Calculated properties

Within r2SCAN+rVV10, Ag3SbSe4 (space group I-42m) is found to have a L* value of 57, a redness (a*) of 0.00, a b* value of -7 and a C* (CIELAB color) of 7.
Within r2SCAN, V2WIr5 (space group Pbam) is found to have a L* value of 83, a redness (a*) of 1, a b* value of 0.00 and a C* (CIELAB color) of 1.